Calculated properties

| crystal | symmetry | method | result |
|---|---|---|---|
| SrIn$_{5}$Al | P4/mmm | r²SCAN | electric field gradient V$_{zz}$ at Sr 0.68 ×10²¹ V/m²; quadrupole asymmetry parameter for strontium 0.00; Sr quadrupolar coupling magnitude 5.01 MHz; highest nuclear quadrupole resonance frequency of strontium 0.836 MHz; electric field gradient V$_{zz}$ at Al -0.14 ×10²¹ V/m²; quadrupole asymmetry parameter for aluminum 0.00 |
| MnMo$_{2}$S$_{4}$ | C2/m | r²SCAN | electric field gradient V$_{zz}$ at Mn -2.40 ×10²¹ V/m²; quadrupole asymmetry parameter for manganese 0.19; Mn quadrupolar coupling magnitude 19.1 MHz; highest nuclear quadrupole resonance frequency of manganese 5.70 MHz; electric field gradient V$_{zz}$ at Mo 2.60 ×10²¹ V/m²; quadrupole asymmetry parameter for molybdenum 0.53 |
| Nb$_{4}$InC$_{2}$P | P-6m2 | r²SCAN | electric field gradient V$_{zz}$ at P -1.34 ×10²¹ V/m²; quadrupole asymmetry parameter for phosphorus 0.00 |
| NiRh$_{4}$Zn$_{2}$Sn | P4/mmm | r²SCAN | electric field gradient V$_{zz}$ at Ni 2.21 ×10²¹ V/m²; quadrupole asymmetry parameter for nickel 0.00; Ni quadrupolar coupling magnitude 8.64 MHz; highest nuclear quadrupole resonance frequency of nickel 4.32 MHz; electric field gradient V$_{zz}$ at Rh 0.54 ×10²¹ V/m²; quadrupole asymmetry parameter for rhodium 0.15 |
| BaEuMgSb$_{2}$ | Cmc2$_{1}$ | r2SCAN+rVV10 | electric field gradient V$_{zz}$ at Ba 4.94 ×10²¹ V/m²; quadrupole asymmetry parameter for barium 0.55; Ba quadrupolar coupling magnitude 28.2 MHz; highest nuclear quadrupole resonance frequency of barium 14.8 MHz; electric field gradient V$_{zz}$ at Eu 6.62 ×10²¹ V/m²; quadrupole asymmetry parameter for europium 0.13 |
| AgFeF$_{4}$ | Cmcm | r2SCAN+U | electric field gradient V$_{zz}$ at Ag 5.24 ×10²¹ V/m²; quadrupole asymmetry parameter for silver 0.01; electric field gradient V$_{zz}$ at Fe -5.87 ×10²¹ V/m²; quadrupole asymmetry parameter for iron 0.15 |
| ScCo$_{8}$ | I4/mmm | r²SCAN | electric field gradient V$_{zz}$ at Sc -0.57 ×10²¹ V/m²; quadrupole asymmetry parameter for scandium 0.00; Sc quadrupolar coupling magnitude 3.02 MHz; highest nuclear quadrupole resonance frequency of scandium 0.648 MHz |
| AgInGeS₄ | I-4, no. 82 | r²SCAN | electric field gradient V$_{zz}$ at Ag 6.08 ×10²¹ V/m²; quadrupole asymmetry parameter for silver 0.00; electric field gradient V$_{zz}$ at In 2.23 ×10²¹ V/m²; quadrupole asymmetry parameter for indium 0.00; In quadrupolar coupling magnitude 41.6 MHz; highest nuclear quadrupole resonance frequency of indium 6.93 MHz |
| LaCuTe$_{2}$ | P2/m | r2SCAN+rVV10 | electric field gradient V$_{zz}$ at Cu 1.40 ×10²¹ V/m²; quadrupole asymmetry parameter for copper 0.22; Cu quadrupolar coupling magnitude 7.46 MHz; highest nuclear quadrupole resonance frequency of copper 3.76 MHz |
| NaAcTc$_{2}$O$_{8}$ | I-4 | r²SCAN | electric field gradient V$_{zz}$ at Na -0.028 ×10²¹ V/m²; quadrupole asymmetry parameter for sodium 0.00; Na quadrupolar coupling magnitude 0.071 MHz; highest nuclear quadrupole resonance frequency of sodium 0.036 MHz; electric field gradient V$_{zz}$ at Ac -8.76 ×10²¹ V/m²; quadrupole asymmetry parameter for actinium 0.00 |
| NbCoSi | P4/nmm | r²SCAN | electric field gradient V$_{zz}$ at Nb -3.57 ×10²¹ V/m²; quadrupole asymmetry parameter for niobium 0.00; Nb quadrupolar coupling magnitude 27.6 MHz; highest nuclear quadrupole resonance frequency of niobium 4.60 MHz; electric field gradient V$_{zz}$ at Co 1.38 ×10²¹ V/m²; quadrupole asymmetry parameter for cobalt 0.00 |
| Hf$_{2}$ZrNi$_{2}$Pt$_{2}$As$_{4}$ | Pm | r²SCAN | electric field gradient V$_{zz}$ at Zr -1.54 ×10²¹ V/m²; quadrupole asymmetry parameter for zirconium 0.15; Zr quadrupolar coupling magnitude 6.56 MHz; highest nuclear quadrupole resonance frequency of zirconium 1.96 MHz |